## ZnMnSe2 (P3m1)
r²SCAN and PBEsol+U results
optical permittivity ε_opt: 6.65
ε_ion: 2.81
n: 2.58
n_max − n_min: 0.000
R (below Eg): 0.195
electronic polarizability: 14.9 Å³ per formula unit

## VBaAsO₆ (P312)
r2SCAN results
remark: has imaginary modes
optical permittivity ε_opt: 4.38
n: 2.09
n_max − n_min: 0.354
R (below Eg): 0.125
electronic polarizability: 15.6 Å³ per formula unit
highest polar LO phonon frequency: 720 1/cm

## beta-Cd₂O₃H₃Cl
r2SCAN results
optical permittivity ε_opt: 2.91
ε_ion: 3.50
n: 1.71
n_max − n_min: 0.016
R (below Eg): 0.068
electronic polarizability: 11.7 Å³ per formula unit

## orthorhombic YLaO₃
r2SCAN results
optical permittivity ε_opt: 4.25
ε_ion: 35.6
n: 2.06
n_max − n_min: 0.062
R (below Eg): 0.120
electronic polarizability: 9.48 Å³ per formula unit

## SnAl₂Ga₃La₃O₁₄ (P321)
HSE06 results
optical permittivity ε_opt: 3.49
n: 1.87
n_max − n_min: 0.002
R (below Eg): 0.091
electronic polarizability: 32.7 Å³ per formula unit

## Mg₂CaAs₂ (P-3m1)
HSE06 results
optical permittivity ε_opt: 7.67
n: 2.77
n_max − n_min: 0.057
R (below Eg): 0.220
electronic polarizability: 19.2 Å³ per formula unit

## BaS₃ (P2₁2₁2)
HSE06 results
optical permittivity ε_opt: 5.05
n: 2.25
n_max − n_min: 0.390
R (below Eg): 0.148
electronic polarizability: 14.5 Å³ per formula unit

## In₂Ca₃O₆ (Pmc2₁)
HSE06 results
optical permittivity ε_opt: 3.71
n: 1.92
n_max − n_min: 0.050
R (below Eg): 0.100
electronic polarizability: 16.5 Å³ per formula unit

## t-NbLaO₄
r2SCAN results
optical permittivity ε_opt: 4.33
lowest optical phonon frequency at Γ: 88 1/cm
highest phonon frequency at Γ with the non-analytical term correction: 822 1/cm
average frequency ω_avg of the polar lattice vibrations: 176 1/cm

## Ga₂MgTe₂Se₂ (C2)
r²SCAN and r²SCAN+rVV10 results
optical permittivity ε_opt: 6.87
ε_ion: 2.78
n: 2.62
n_max − n_min: 0.057
R (below Eg): 0.200
electronic polarizability: 31.5 Å³ per formula unit

## LiBO2 (I-42d)
r2SCAN results
optical permittivity ε_opt: 2.81
lowest optical phonon frequency at Γ: 307 1/cm
highest phonon frequency at Γ with the non-analytical term correction: 1211 1/cm

## CsMoO3(IO3) (Pna21)
r2SCAN results
optical permittivity ε_opt: 3.78
ε_ion: 8.88
n: 1.94
n_max − n_min: 0.090
R (below Eg): 0.103
electronic polarizability: 17.8 Å³ per formula unit